formula	space group	system	theory	result
CdBeSe2	Pna21	neutral Se vacancy	r²SCAN+rVV10	change in net magnetic moment per vacancy 0.00 μB
Ba4YCo3O12	Cm	-	r²SCAN+U	formation energy per atom -2.26 eV atom⁻¹